Mn3Ni7Ge2 in I4/mmm, No. 139 by r2SCAN → second-order elastic constant C11 248 GPa, second-order elastic constant C12 119 GPa, second-order elastic constant C13 154 GPa, second-order elastic constant C33 219 GPa, second-order elastic constant C44 111 GPa, second-order elastic constant C66 100 GPa
CuPtS4 in C2/c, No. 15 by r²SCAN+rVV10 → second-order elastic constant C44 2.3 GPa, second-order elastic constant C55 56.1 GPa, second-order elastic constant C66 11.0 GPa, second-order elastic constant C15 9.2 GPa, second-order elastic constant C25 4.0 GPa, second-order elastic constant C35 -3.0 GPa
La4NSe2S in P2/m, No. 10 by r²SCAN+rVV10 → second-order elastic constant C11 144 GPa, second-order elastic constant C12 48.1 GPa, second-order elastic constant C13 65.2 GPa, second-order elastic constant C22 144 GPa, second-order elastic constant C23 65.5 GPa, second-order elastic constant C33 133 GPa
ZrPd3Au4 in Immm, No. 71 by r2SCAN → second-order elastic constant C11 214 GPa, second-order elastic constant C12 151 GPa, second-order elastic constant C13 138 GPa, second-order elastic constant C22 213 GPa, second-order elastic constant C23 129 GPa, second-order elastic constant C33 208 GPa
KTlBr4 in Pnna, No. 52 by r²SCAN+rVV10 → second-order elastic constant C44 5.2 GPa, second-order elastic constant C55 3.4 GPa, second-order elastic constant C66 8.0 GPa
W2Pd3Pt in Pmm2 by r2SCAN → second-order elastic constant C11 471 GPa, second-order elastic constant C12 228 GPa, second-order elastic constant C13 125 GPa, second-order elastic constant C22 391 GPa, second-order elastic constant C23 215 GPa, second-order elastic constant C33 480 GPa
distrontium diborate (Sr2B2O5) in P2_1/c, No. 14 by r2SCAN → second-order elastic constant C46 -8.5 GPa
CaFeTeO6 in P312, No. 149 by r²SCAN+U and PBEsol+U → second-order elastic constant C11 229 GPa, second-order elastic constant C12 111 GPa, second-order elastic constant C13 56.0 GPa, second-order elastic constant C33 119 GPa, second-order elastic constant C44 39.5 GPa, second-order elastic constant C15 -19.1 GPa
Mo2NiPt in Pmmn by r2SCAN → second-order elastic constant C11 502 GPa, second-order elastic constant C12 157 GPa, second-order elastic constant C13 191 GPa, second-order elastic constant C22 472 GPa, second-order elastic constant C23 192 GPa, second-order elastic constant C33 438 GPa
HfCoIrZn in F-43m, No. 216 by r2SCAN → second-order elastic constant C11 228 GPa, second-order elastic constant C12 156 GPa, second-order elastic constant C44 94.4 GPa
SmBi2O4I in P4/mmm, No. 123 by r2SCAN → second-order elastic constant C11 163 GPa, second-order elastic constant C12 78.9 GPa, second-order elastic constant C13 32.8 GPa, second-order elastic constant C33 81.1 GPa, second-order elastic constant C44 26.1 GPa, second-order elastic constant C66 76.2 GPa
Ti4Fe2In5 in P2/m, No. 10 by r2SCAN → second-order elastic constant C46 1.4 GPa